First-principles data

r2SCAN+rVV10 gives CCaCr [P4/nmm, No. 129] a total spin moment per formula unit of 0.00 μB. r2SCAN+rVV10 gives Br₂Cl₂CrRb₂ [Cmce, No. 64] (remark: the magnetic order is undecided) a total spin moment per formula unit of 4.00 μB. r2SCAN gives Ga₃Hf₅ [P6₃/mcm, No. 193] (remark: the magnetic order is undecided) a total spin moment per formula unit of 0.78 μB. r2SCAN+rVV10 predicts that ilmenite-type TiSnO3 [R-3] has a total spin moment per formula unit of 0.00 μB. r2SCAN+U gives Na2MnSiO4 [Pc] a total spin moment per formula unit of 0.00 μB. r2SCAN predicts that Zr2ZnN [P63/mmc] has a total spin moment per formula unit of 0.00 μB. r2SCAN predicts that SrLaNiO4 [Cmcm] has a total spin moment per formula unit of 0.00 μB. PBEsol gives Gd₂Zn₁₇ [R3̄m, No. 166] (remark: other calculations of this phase find no net moment) a total spin moment per formula unit of 14.09 μB. r2SCAN+rVV10 gives Ca₄Cd₃Pb [Im3̄m, No. 229] a total spin moment per formula unit of 0.00 μB. LDA+SOC gives MnCo4Pd [P2/m] (remark: another spin order may be lower) a total spin moment per formula unit of 9.50 μB. HSE06 predicts that Be₂GeP₄Sn [I4̄, No. 82] has a total spin moment per formula unit of 0.00 μB. r2SCAN gives AgF₄Mn [P2₁/c, No. 14] (remark: the magnetic order is undecided) a total spin moment per formula unit of 4.00 μB.